Crystal & Space group & Functional & Result \\
\hline
CuPt3 & P4/mmm & MEAM (force field) & unit cell volume (Z = 1) 57.13 Å³ \\
Zn2Sn3O8 & C2/m & PBE+D3(BJ) & cell volume 334.1 Å³; number of atoms in the cell 26 \\
CdRbSb & P4/nmm & optB88-vdW & volume of the unit cell 206.1 Å³; number of atoms in the cell 6; volume per atom 34.36 Å³ \\
Cu2Pd4YSi & R-3m & PET-OMat-S (machine-learned potential) & cell volume (hexagonal axes, 24 atoms) 372.6 Å³; volume per atom 15.52 Å³ \\
AlInPCl & R3m & vdW-DF-cx & cell volume V (hexagonal axes) 279.8 Å³; number of formula units Z 3 \\
NbCsF6 & Cmcm & PBE & volume of the conventional unit cell 1122 Å³; number of atoms in the cell 32 \\
ordered In0.5Ga0.5Te & I4/mcm & SevenNet-0 (machine-learned potential) & unit cell volume (16 atoms) 504.5 Å³; volume per atom 31.53 Å³ \\
AuNaCl4 & C2/c & r2SCAN & unit-cell volume 625.5 Å³; number of atoms in the cell 24 \\
SnAu & I4/mmm & WC & conventional cell volume 90.52 Å³; number of formula units Z 2; volume per atom 22.63 Å³ \\
GaZnTi & P-6m2 & r²SCAN+SOC & cell volume 45.17 Å³; number of formula units Z 1; volume per atom 15.06 Å³ \\
Ta8CuAuAlGa & P422 & PET-MAD-S 1.6 (machine-learned potential) & cell volume V 203.1 Å³; number of formula units Z 1; volume per atom 16.93 Å³ \\
Fe2IrPt9 & P4/mmm & r2SCAN & unit cell volume (Z = 1) 177.4 Å³ \\
Ga2In2Si3O10 & Fdd2 & r2SCAN & conventional cell volume 2290 Å³; number of formula units Z 8 \\
ZrTe & P-6m2 & PET-OMAD-S (machine-learned potential) & unit cell volume (Z = 1) 46.80 Å³; volume per atom 23.40 Å³ \\
Nb2PtNi & Cmmm & PBEsol & cell volume 119.0 Å³; number of formula units Z 2; volume per atom 14.87 Å³ \\
Mg2Li5B3N6 & P3m1 & r2SCAN & unit cell volume (16 atoms) 167.7 Å³ \\